Computed values

compound	space group	functional	result
LaNiPtAl5	Imm2	r2SCAN meta-GGA	ε_2^inter(0.5 eV) 30; ε_2^inter(0.75 eV) 34; ε_2^inter(1 eV) 29; ε_2^inter(1.25 eV) 23; ε_2^inter(1.5 eV) 20; ε_2^inter(2 eV) 22
tetragonal CrFeIr2	P4/mmm	r2SCAN meta-GGA	ε_2^inter(3 eV) 32; ε_2^inter(5 eV) 7.9
HfPd3	Pm-3m	r2SCAN meta-GGA	ε_2^inter(0.5 eV) 0.03; ε_2^inter(0.75 eV) 0.52; ε_2^inter(1 eV) 6.2; ε_2^inter(1.25 eV) 11; ε_2^inter(1.5 eV) 14; ε_2^inter(2 eV) 28
trigonal Zr10Ga6N	P-31m	r2SCAN meta-GGA	ε_2^inter(3 eV) 14; ε_2^inter(5 eV) 9.6
tetragonal SrAg2Sn2	I4/mmm	r2SCAN meta-GGA	ε_2^inter(0.5 eV) 21; ε_2^inter(0.75 eV) 16; ε_2^inter(1 eV) 10; ε_2^inter(1.25 eV) 8.9; ε_2^inter(1.5 eV) 7.6; ε_2^inter(2 eV) 10
tetragonal Sr2AgAu3Sn4	P-4m2	r2SCAN meta-GGA	ε_2^inter(3 eV) 12; ε_2^inter(5 eV) 5.4
orthorhombic La4Rh8P9	Cmcm	r2SCAN meta-GGA	ε_2^inter(3 eV) 13; ε_2^inter(5 eV) 9.1
Ta3Ru4Ga	P4/mmm	r2SCAN meta-GGA	ε_2^inter(0.5 eV) 30; ε_2^inter(0.75 eV) 24; ε_2^inter(1 eV) 18; ε_2^inter(1.25 eV) 17; ε_2^inter(1.5 eV) 25; ε_2^inter(2 eV) 24